Computed values

C8H12N2O3 (P-1) was studied in r²SCAN+rVV10, where its 44 component of the elastic stiffness tensor in Voigt notation equals 10.2 GPa, its 55 component of the elastic stiffness tensor in Voigt notation equals 5.9 GPa, its 66 component of the elastic stiffness tensor in Voigt notation equals 3.4 GPa, its 14 component of the elastic stiffness tensor in Voigt notation equals 0.3 GPa, its 15 component of the elastic stiffness tensor in Voigt notation equals 2.0 GPa and its 16 component of the elastic stiffness tensor in Voigt notation equals 0.3 GPa.
K2VO2F3 (Pnma) was studied in DFT-r2SCAN, where its electron occupation of the 2p subshell per fluorine atom equals 5.7 and its barycentre of the filled part of the F 2p band referenced to the valence band edge Ev equals -3.06 eV.
Within DFT-r2SCAN, CoNiIn12 (I4/mmm) (-1.5% biaxial strain in the (110) plane) is found to have an average volume per atom of 22.8 Å³/atom.
Within DFT-r2SCAN, SrCo2Ge2 (I4/mmm) is found to have a 11 component of the elastic stiffness tensor in Voigt notation of 163 GPa, a 12 component of the elastic stiffness tensor in Voigt notation of 20.6 GPa, a 13 component of the elastic stiffness tensor in Voigt notation of 47.9 GPa, a 33 component of the elastic stiffness tensor in Voigt notation of 90.1 GPa, a 44 component of the elastic stiffness tensor in Voigt notation of 62.5 GPa and a 66 component of the elastic stiffness tensor in Voigt notation of 53.3 GPa.
Sc3WC3 (Cmcm) was studied in DFT-r2SCAN, where its interband contribution to ε2 at 0.5 eV equals 21, its interband contribution to ε2 at 0.75 eV equals 14, its interband contribution to ε2 at 1 eV equals 10, its interband contribution to ε2 at 1.25 eV equals 14, its interband contribution to ε2 at 1.5 eV equals 14 and its interband contribution to ε2 at 2 eV equals 13.
Within DFT-r2SCAN, YAu8Al4 (I4/mmm) is found to have a density of states at the Fermi level of 0.36 per eV per atom.
TiGe5 (Cmcm) was studied in DFT-r2SCAN, where its average volume per atom equals 19.6 Å³/atom.
Within DFT-PBEsol, Ti5MoFe6 (Immm) (+1.2% uniaxial strain along [100]) is found to have a magnetization M of 0.12 Bohr magnetons per atom.
Within DFT-r2SCAN, NbPt6Ga (P4/mmm) is found to have an average volume per atom of 15.3 Å³/atom.
A statistically disordered mixed crystal of AlNb0.5Ta0.5O4 (C2/m) was studied in DFT-r2SCAN, where its formation enthalpy equals -3.15 eV per atom.
Fe3RhIr (Cmcm) was studied in DFT-r2SCAN, where its mean atoms-in-molecules (AIM) charge on Fe equals 0.52 e, its mean atoms-in-molecules (AIM) charge on Rh equals -0.53 e and its mean atoms-in-molecules (AIM) charge on Ir equals -1.03 e.
Within DFT-HSE06, Au2HgSnS3Te (Cm) (remark: doubtful) is found to have a calculated smallest direct gap of 0.750 eV.
Within r²SCAN+rVV10, Sr2YPd3Sb4 (P-4m2) is found to have a formation enthalpy of -0.92 eV per atom.
Within HSE06 + SOC, holes in YAlC (Cmcm) is found to have a thermopower at 600 K for a doping level of 1e+18 cm⁻³ of -15 μV/K, a thermopower at 600 K for a doping level of 1e+19 cm⁻³ of -15 μV/K, a thermopower at 600 K for a doping level of 1e+20 cm⁻³ of -15 μV/K and a thermopower at 600 K for a doping level of 1e+21 cm⁻³ of 2 μV/K.
Sr2CuO3 (Immm) was studied in DFT-r2SCAN, where its root-mean-square displacement of Sr along one axis at 298 K equals 0.073 angstrom, its root-mean-square displacement of Cu along one axis at 298 K equals 0.069 angstrom and its root-mean-square displacement of O along one axis at 298 K equals 0.083 angstrom.
Within r²SCAN with HSE06's shift, a-B60N33H7 (2.142 g/cm3) (remark: a learned potential made the glass; this method failed a lab check: refractive index) is found to have a refractive index at 633 nm of 2.418.
The H(i) defect in Si2Se (Cmcm) was studied in r²SCAN+rVV10, against HSE06's band edges, where its deepest defect transition level, from the nearer of the VBM and CBM equals 0.23 eV, its EC − ED equals 0.27 eV, its acceptor ionisation energy (EA − EV) equals 0.23 eV and its formation energy of H_i⁺ at the VBM equals 1.41 eV.
Within DFT (LDA), Sc3SiC (Pm-3m) is found to have an average volume per atom of 16.3 Å³/atom.
TiPoO4 (Cc) was studied in r²SCANh, where its ε∞ equals 6.57, its lowest optical phonon frequency at Γ equals 18 cm-1 and its highest phonon frequency at Γ with the non-analytical term correction equals 813 cm-1.
C11b MoGe2 was studied in DFT-r2SCAN, where its Drude plasma energy ħΩ_p equals 2.21 eV, its root-mean-square Fermi velocity equals 5.15 ×10⁵ m/s, its ρλ equals 55.6 ×10⁻¹⁶ Ω m², its minimum plasma frequency equals 2.01 eV, its maximum Drude plasma frequency equals 2.57 eV and its electrical resistivity times electron mean free path (ρ·λ) for transport along the best axis equals 43.3 ×10⁻¹⁶ Ω m².
La2RhPd3P4 (P-4m2) was studied in DFT-r2SCAN, where its La-site Vzz equals -1.99 ×10²¹ V/m², its asymmetry parameter η of the La EFG tensor equals 0.69, its absolute value of the nuclear quadrupole coupling constant of lanthanum equals 9.91 MHz, its position of the highest-frequency peak in the lanthanum NQR spectrum equals 2.02 MHz, its Rh-site Vzz equals -2.67 ×10²¹ V/m² and its asymmetry parameter η of the Rh EFG tensor equals 0.00.
Within r²SCAN+rVV10, Pd2InTe3 (P-3m1) is found to have a calculated energy band gap of 0.00 eV.
Diffusion of interstitial molybdenum in rhombohedral LaAlO3 (charge state +2, unpaired electrons: 4) was studied in DFT-r2SCAN (remark: If the spin changes on the way, to 2 unpaired electrons, the barrier in r2SCAN could be as low as 0.89 eV; If the spin changes on the way, to 2 unpaired electrons, the barrier in HSE06 could be as low as 0.89 eV; If the spin changes on the way, to 0 unpaired electrons, the barrier in r2SCAN in the smaller cell could be as low as 1.03 eV; In r2SCAN, in the smaller cell, this record's own spin lies at only 1.24 eV at the highest saddle of the path with 0 unpaired electrons), where its migration barrier for 3D percolation equals 2.16 eV.
Within r²SCAN with HSE06 band edges, interstitial H in AgZn2AlS4 (I-42m) (in the growth that favours it most) is found to have a formation energy (EF = Eg/2) of 1.69 eV.
Y3Hf2N4 (P-3m1) was studied in r²SCAN, from the optical spectrum, where its plasma frequency of the conduction electrons equals 2.90 eV.
Within DFT-PBEsol, the Zn(Sc) (q = 0) defect in CsCl-type ScZn (32-atom cell, Sc-rich) is found to have a ΔEf of 1.52 eV.
Within r²SCAN+rVV10 with HSE06 band edges, chalcopyrite MgGeAs2(110) on an orthorhombic GeS(100) substrate is found to have a valence band offset Ev(MgGeAs2) − Ev(GeS) of -0.152 eV and a conduction band offset Ec(MgGeAs2) − Ec(GeS) of -0.327 eV.
In experiments on PbSeO4 (P21/c), the density is 6.37 g/cm³ (293 K) and the formation enthalpy is -148 kcal/mol, or -1.07 eV/atom (single crystal, 298 K). Within DFT-r2SCAN, monoclinic PbSeO4 is found to have an E above hull of 0.0 meV atom⁻¹, a cohesive energy of 3.83 eV per atom, a volumetric mass density of 6.42 g/cm^3 and a formation energy with SOC of -0.978 eV per atom.
CaRuBi2O8 (P2/m) was studied in OFR2, where its D(E) averaged from about 0.4 eV below to about 0.4 eV above EF equals 0.454 states/eV per atom.
Pd7PtCu4 (P-1) was studied in DFT-r2SCAN, where its density of states at the Fermi level equals 1.09 per eV per atom.
Within r²SCAN+rVV10, Ca3BiAs (Pmmn) is found to have an average frequency weighted by the Ca partial VDOS of 158 cm-1, an average frequency weighted by the Bi partial VDOS of 68 cm-1 and an average frequency weighted by the As partial VDOS of 137 cm-1.
Within DFT-r2SCAN, LaIrSn2 (Immm) is found to have a shear modulus G of 39.9 GPa, an E-modulus of 106 GPa, a Poisson's ratio (μ) of 0.32, a volumetric mass density of 9.63 g/cm^3, a hydrostatic bulk modulus of 100 GPa and a universal anisotropy factor AU of 1.1.